1. orthorhombic MgAlGaO4 in Cmc21, #36: HSE06 volume of the conventional unit cell (Z = 4) 249.8 Å³
2. tetragonal TaIr2Ga in I4/mmm, #139: r2SCAN cell volume (8 atoms) 120.3 Å³, volume per atom 15.04 Å³
3. cubic Cd6TiO8 in Fm-3m, #225: r2SCAN+D3(BJ) unit cell volume (60 atoms) 795.8 Å³
4. rhombohedral GaSiSbN4 in R3, #146: LDA volume of the unit cell (hexagonal axes) 357.2 Å³, number of atoms in the cell 21